Calculated properties

r2SCAN predicts that PtAg4Au in P4/mmm has a plasma energy of 7.43 eV, a Fermi velocity vF (rms) of 10.6 ×10⁵ m/s, a ρλ of 10.0 ×10⁻¹⁶ Ω m², a min. plasma freq. of 6.67 eV, a largest intraband plasma frequency of 7.79 eV and a figure of merit ρλ along the optimal transport axis of 8.92 ×10⁻¹⁶ Ω m². HSE06+SOC predicts that Cd2Si2AsP3 in C2 has a conductivity-to-relaxation-time ratio (undoped, most conductive direction, 900 K) of 3.8e-05 ×10¹⁸ per Ω m s, an undoped σ/τ along the second-best conducting axis at 900 K of 3.6e-05 ×10¹⁸ per Ω m s and an undoped σ/τ along the least conducting axis at 900 K of 2.8e-05 ×10¹⁸ per Ω m s. r2SCAN+rVV10 with HSE06 band edges predicts that F substituting for S in BiCuS2 in Pnma (Wyckoff 4c, x = 0.38, y = 0.25, z = 0.68, in the chemical potential limit that most favors the defect) (remark: further charges may be stable) has a defect formation energy at mid-gap of 1.10 eV. r2SCAN predicts that Ta2S in Pbcm has a vib. free energy (50 K) of 36 meV atom⁻¹, a vib. free energy (100 K) of 32 meV atom⁻¹, a vib. free energy (200 K) of 15 meV atom⁻¹, a vib. free energy (298 K) of -12 meV atom⁻¹, a vib. free energy (600 K) of -138 meV atom⁻¹ and a vib. free energy (1000 K) of -365 meV atom⁻¹. mTASK gives Ca5S4Se in C2/m (remark: doubtful) an effective mass of electrons of 0.43 m₀. r2SCAN+U+rVV10 predicts that Na2TlMnCl6 in R3 has a hole effective mass mh* in the (001) plane of 3.6 m₀. r2SCAN predicts that HfFeCoSi2 in I-4m2 has a plasma energy of 4.16 eV, a Fermi velocity vF (rms) of 4.29 ×10⁵ m/s, a ρλ of 13.7 ×10⁻¹⁶ Ω m², a min. plasma freq. of 3.63 eV, a largest intraband plasma frequency of 5.05 eV and a figure of merit ρλ along the optimal transport axis of 10.3 ×10⁻¹⁶ Ω m². BEEF-vdW gives H substituting for O in cubic antiperovskite Ca3GeO (1 out of 7) a calculated highest occupied to lowest unoccupied eigenvalue gap of 0.000 eV. r2SCAN predicts that AgRu(SO4)2 in C2/m (300 K) has a CV of 2.17 MJ/(m³ K). r2SCAN gives V2CrMnSi in P212121 (remark: without scattering by electrons or spins; metallic, and in good metals electrons carry most of the heat; the lattice part leaves out scattering by electrons, so may be too high) a κL along a at room temperature (BTE, r2SCAN) of 5.26 W/m-K, a κ_lat,b (300 K, BTE, r2SCAN) of 4.54 W/m-K, a r2SCAN BTE lattice thermal conductivity along c at room temperature of 5.60 W/m-K, a mean κ_lat at room temperature with no phonon–isotope scattering (r2SCAN phonon BTE) of 5.15 W/m-K and a κL along the highest-κ direction at room temperature (r2SCAN, BTE) of 5.60 W/m-K. r2SCAN+rVV10 predicts that P-6m2 WC(10-10) on I41md TaP(001) has a shortest nearest-neighbor distance across the interface of 2.03 Å. r2SCAN gives Ca3Zn3In8 in Immm a mean atoms-in-molecules (AIM) basin volume for Ca of 15.4 Å³, a mean atoms-in-molecules (AIM) basin volume for Zn of 18.9 Å³ and a mean atoms-in-molecules (AIM) basin volume for In of 28.9 Å³.